Simulation summary

formula & symmetry & case & method & remark & E$_f$ [eV per atom] & lab value \\
\hline
Rb4Pa3USe8 & R-3m, No. 166 & - & r²SCAN+rVV10 & - & -1.56 & - \\
Ce4Rh4Si3 & C2/c & - & DFT (r2SCAN) & - & -0.99 & - \\
orthorhombic La$_3$Rh$_2$Ge$_3$ & #63 & - & DFT (r2SCAN) & - & -0.93 & - \\
orthorhombic SiTe & #36 & - & HSE06+D3 & - & -0.02 & - \\
PuCl4 & P2/c & - & r²SCAN+rVV10 & - & -2.07 & - \\
Cr2NiRu & P4/mmm & - & DFT (r2SCAN) & - & 0.09 & - \\
AgZnAl2 & P2/m & - & DFT (r2SCAN) & - & 0.01 & - \\
triclinic C$_2$H$_6$N$_8$O$_3$ & #2 & - & r²SCAN+rVV10 & - & -0.16 & - \\
CsCl-type NiAl & - & - & DFT (r2SCAN) & - & -0.68 & formation enthalpy -120 kJ/mol (B2) \\
Cd5SSe3Te & R3m & - & DFT (LDA) & - & -0.49 & - \\
trigonal NaAgMoCl$_6$ & #163 & - & r²SCAN+U & - & -1.19 & - \\
La11Co5In & C2/m & - & DFT (r2SCAN) & - & -0.05 & - \\
BaRhIrAl2 & I-4m2 & - & DFT (r2SCAN) & - & -0.70 & - \\
monoclinic BaLaAgTe$_3$ & #11 & - & r²SCAN+rVV10 & - & -1.54 & - \\
tetragonal Ni$_2$Ag$_2$SnSb & #99 & - & r²SCAN+rVV10 & - & 0.06 & - \\
hexagonal SrZnGe & #187 & - & DFT (r2SCAN) & - & -0.60 & - \\
Ag2Ir3O8 & C2/m & - & DFT (r2SCAN) & - & -0.61 & - \\
trigonal HfZr$_3$S$_4$Se$_4$ & #156 & - & r²SCAN+D3(BJ) & - & -1.72 & - \\
tetragonal Ta$_4$Pt & #87 & - & r²SCAN+SOC & - & -0.31 & - \\
monoclinic ZrNbSi$_2$ & #11 & - & hybrid DFT (HSE06) & - & -0.83 & - \\
LaAgZnAs2 & P3m1 & - & DFT-PBEsol & - & -0.68 & - \\
Zr6IrBi2 & P-62m, No. 189 & - & DFT (r2SCAN) & - & -0.58 & - \\
tetragonal SrMg$_2$Ge & #129 & - & DFT (r2SCAN) & - & -0.47 & - \\
orthorhombic LaMn$_4$Si$_2$ & #65 & NSP calculation & DFT (r2SCAN) & - & -0.17 & - \\
(H3O)SO3F & Pnma & - & r²SCAN+rVV10 & - & -1.35 & - \\
tetragonal La$_2$Y$_2$O$_4$I$_3$Br & #107 & - & rev-vdW-DF2 & - & -3.09 & - \\
trigonal ZnGaON & #156 & - & DFT (r2SCAN) & - & -1.15 & - \\
tetragonal CsRh$_2$As$_2$ & #139 & - & r²SCAN+rVV10 & - & -0.72 & - \\
orthorhombic WSi & #62 & - & DFT (r2SCAN) & - & -0.12 & - \\
monoclinic C$_7$H$_5$NSSe & #14 & - & r²SCAN+rVV10 & - & 0.04 & - \\
Li4Ag3AuS4 & C2/m & - & DFT-PBEsol & - & -0.71 & - \\
Co2PtPdSi2 & P-4m2 & - & DFT (LDA) & doubtful: it includes the strain energy of another functional's geometry & -0.50 & - \\